Simulation summary

Within EAM (force field), WPd5Pt3 [Imm2] is found to have a unit cell volume (18 atoms) of 271.9 Å³.